Computed values

[r2SCAN+rVV10] amorphous Ti₀.₆₈Bi₀.₃₂O₁.₈₄ (remark: a learned potential made the glass; this method failed its lab check; its conductivities tend to be low): Allen-Feldman thermal conductivity at 300 K = 0.878 W/(m K), thermal diffusivity at 300 K = 0.361 mm²/s
[r²SCAN] intermetallic Sc₅Pb₃ (P6₃/mcm, hexagonal): mean Bader charge (Sc) = 1.30 e, mean Bader charge (Pb) = -2.16 e
[r²SCAN] Ra₂YbB₆O₁₂ (R3̄, rhombohedral): calculated band gap = 0.00 eV
[r²SCAN] ordered ZnSe₀.₅S₀.₅ (R3m, rhombohedral) (remark: doubtful: the cell may not be fully relaxed; without LO-TO splitting): highest zone-center phonon = 254 cm-1
[r2SCAN+rVV10 shifted to the HSE06 gap] CsLiAgCl3 (Cmcm): onset of direct absorption at 1 per μm = 5.07 eV, calculated onset above band gap = 0.79 eV, onset of direct absorption at 10 per μm = 6.20 eV, direct absorption at 589 nm = 0.00 per μm, efficiency of an ideal solar cell 0.5 μm thick by direct absorption = 0.0 %
[r²SCAN] RbTl₂RuF₈ (rubidium thallium ruthenium fluoride) (P2/m, monoclinic): volume = 20.2 Å³/atom
[r²SCAN] intermetallic Mg₄Au₂Sn (R3̄m, rhombohedral): colour CIELAB (L*) = 89, colour CIELAB (a*) = -3, colour CIELAB (b*) = -1, colour CIELAB (C*) = 4
[HSE] C₁₁H₁₃N₂O₂PS (P1̄, triclinic): calculated least direct gap = 4.04 eV, calculated band gap with spin-orbit coupling = 4.03 eV
[r2SCAN+rVV10] Ba3SnBr2 (Immm): colour CIELAB (L*) = 59, colour CIELAB (a*) = -5, colour CIELAB (b*) = 0.00, colour CIELAB (C*) = 5
[r²SCAN] intermetallic Cu₅Au₂Ga₂ (P1̄, triclinic): interband ε2 (3 eV) = 10, interband ε2 (5 eV) = 5.7
[r²SCAN] intermetallic Ca₂Au₃ (Immm, orthorhombic): resistivity times mean free path along worst axis = 21.3 ×10⁻¹⁶ Ω m²
[SevenNet-l3i5 (machine-learned potential)] intermetallic Ag₁₂NiIn₃ (P4/mmm, tetragonal): elastic constant C44 = 12.90 GPa, Poisson's ratio (Hill average) = 0.428, longitudinal speed of sound in a polycrystal = 3.307 km/s, transverse speed of sound in a polycrystal = 1.171 km/s, elastic Debye temperature = 150.2 K
[r²SCAN] intermetallic NbV₂Al (Fm3̄m, cubic), for T = 300 K: frequency below which heat is carried in 100 nm grains (50%) = 174 cm-1, frequency below which heat is carried in 100 nm grains (90%) = 242 cm-1
[rev-vdW-DF2] Sn2PtTe6 (P-3m1): lowest optical phonon at the zone centre (negative if imaginary) = 20.72 cm⁻¹
[r2SCAN+rVV10] C₁₅H₁₄N₄O (P1̄, triclinic): formation energy = -0.04 eV/atom
[DFT-LDA] intermetallic ScZrW₄ (F4̄3m, cubic), -0.75% (111) biaxial strain: density of states within about 0.2 eV of the Fermi level = 0.675 states/eV per atom